Calculated properties

* Cd7Cu [Cmmm, #65]: PET-MAD-S 1.6 (machine-learned potential) volume of the unit cell (16 atoms) 324.3 Å³, volume per atom 20.27 Å³
* SrMgO2 [P3121, #152]: r2SCAN+rVV10 volume of the unit cell 181.9 Å³, number of formula units Z 3